DFT results

r²SCAN gives AgCuCdSnSe4 (space group I-4) a conventional cell volume (Z = 2) of 419.5 Å³ and a volume per atom of 26.22 Å³.
PET-OMat-S (machine-learned potential) gives MoN (space group P63/mmc) a conventional cell volume (8 atoms) of 80.72 Å³.
r²SCAN gives BaMg2O3 (space group Immm) a conventional cell volume (12 atoms) of 158.1 Å³.
DFT-LDA gives PbSrZr₂O₆ (space group No. 38) a conventional cell volume of 280.2 Å³ and a number of formula units Z of 2.
SevenNet-l3i5 (machine-learned potential) gives L12 VCo₃ a conventional cell volume of 43.45 Å³ and a number of atoms in the cell of 4.
optB86b-vdW predicts that ScIr₂Al (space group No. 225) has a conventional cell volume (16 atoms) of 239.6 Å³.
r²SCAN predicts that vanadium nitride (VN) (space group No. 109) has a conventional cell volume of 67.80 Å³ and a number of atoms in the cell of 8.
DFT-LDA predicts that MgCdZn2Te4 (space group R3m) has a conventional cell volume (hexagonal axes) of 725.3 Å³, a number of formula units Z of 3 and a volume per atom of 30.22 Å³.
r²SCAN predicts that ZnGa₅Al₄ (space group No. 79) has a conventional cell volume (20 atoms) of 358.8 Å³.
r²SCAN gives ordered In₀.₂₅Al₀.₅Ga₀.₂₅Sb₀.₇₅As₀.₂₅ (space group No. 6) a conventional cell volume (8 atoms) of 232.3 Å³.
GGA-PBE predicts that RhSi (space group P21/c) has a conventional cell volume (Z = 4) of 107.5 Å³.
r²SCAN gives Mg4Co3RhSi2 (space group Amm2) a conventional cell volume (20 atoms) of 290.0 Å³.